Calculated properties

Calculations on Si7C in Pmm2, No. 25 with PBEsol yield a unit cell volume (8 atoms) of 137.2 Å³ and a volume per atom of 17.14 Å³.
Calculations on Au2MnCd in Fm-3m, No. 225 with TM yield a conventional cell volume (16 atoms) of 273.6 Å³ and a volume per atom of 17.10 Å³.
With r2SCAN+rVV10, we obtain for titanium(IV) sulfide in P-3m1, No. 164 a unit cell volume of 57.82 Å³ and a number of formula units Z of 1.
With HSE06, we obtain for YGaAl2N4 in C2/m a cell volume V of 162.2 Å³ and a number of atoms in the cell of 16.
With HSE06, we obtain for C40 vanadium disilicide a volume of the unit cell of 111.3 Å³ and a number of atoms in the cell of 9.
Calculations on TiNi5 in F-43m with LDA yield a unit cell volume (Z = 4) of 262.8 Å³ and a volume per atom of 10.95 Å³.
With r2SCAN, we obtain for lithium hexafluorotantalate in P42/mcm, No. 132 a cell volume V of 192.0 Å³ and a number of formula units Z of 2.
Calculations on Cu4CdCaO6 in Pmm2, No. 25 with PBEsol yield a conventional cell volume of 142.8 Å³, a number of formula units Z of 1 and a volume per atom of 11.90 Å³.
With PBEsol, we obtain for HgNa4Sb2 in R-3m, No. 166 a volume of the unit cell (hexagonal axes) of 697.7 Å³ and a number of atoms in the cell of 21.
With r2SCAN, we obtain for gamma-titanium aluminide a conventional cell volume (2 atoms) of 32.11 Å³ and a volume per atom of 16.05 Å³.
Calculations on Al2CuZr2 in P4/mbm, No. 127 with r2SCAN yield a volume of the unit cell (10 atoms) of 180.7 Å³ and a volume per atom of 18.07 Å³.
Calculations on Y2NiZn in Fm-3m with PBEsol yield a unit cell volume of 321.5 Å³ and a number of formula units Z of 4.
Calculations on Pt3PdNi4 in Pmm2 with HSE06 (remark: doubtful) yield a unit cell volume (8 atoms) of 108.2 Å³.
With r2SCAN+rVV10, we obtain for Th2N2S in P-3m1 a unit-cell volume of 96.25 Å³, a number of formula units Z of 1 and a volume per atom of 19.25 Å³.
Calculations on Nb2CN in P3m1, No. 156 with vdW-DF2 yield a volume of the conventional unit cell (4 atoms) of 58.80 Å³.
Calculations on LiSrBS3 in Pnma with r2SCAN yield a volume of the unit cell (Z = 4) of 487.0 Å³.